Computed values

L12 ScAl3 (Pm-3m) was studied in r²SCAN with the RPA's correction, where its RPA-corrected average energy of a set of vacancies equals 1.17 eV.